Computed values

Compound & Symmetry & Functional & Unit cell volume [Å³] & Number of formula units Z & Volume per atom [Å³] \\
\hline
SrGe$_{4}$O$_{9}$ & No. 150 & HSE06 & 537.2 & 3 & 12.79 \\